Simulation summary

Sc3CoRu3In (R-3m) was studied in r2SCAN meta-GGA, where its bulk modulus equals 143 GPa.

Within r2SCAN meta-GGA, YPd2Al (P63/mmc) is found to have a shear modulus of 39 GPa and a Young's modulus of 105 GPa.

La2Ag4Al3Sn (P-4m2) was studied in r2SCAN meta-GGA, where its bulk modulus equals 80 GPa.

YMoRu (Imma) was studied in r2SCAN meta-GGA, where its reflectance (450 nm) equals 64 %, its reflectance (550 nm) equals 66 %, its reflectance (633 nm) equals 66 % and its reflectance (650 nm) equals 66 %.

the (010) Ba4Ir3O10 surface (Cmce) (O-terminated, with Ba and Ir beneath) was studied in r2SCAN meta-GGA, where its work function equals 2.60 eV.

non-crystalline Se-Te-Ge (37 at.% Te and 9 at.% Ge, balance Se) was studied in r²SCAN+rVV10 (remark: a learned potential made the glass), where its density equals 4.889 g/cm³, its Young's modulus equals 15.363 GPa, its mean coordination equals 2.303, its mean bond length equals 2.541 Å and its formation energy equals 0.021 eV/atom.

Within r2SCAN meta-GGA, Ni4Pd5Ag (P4/mmm) is found to have a magnetisation of 0.43 T and a spin polarisation at Fermi level of -73 %.

Within r²SCAN+U, CaCo(AsO4)(OH) (P212121) is found to have a hole mass (along a) of 1.1 m_e.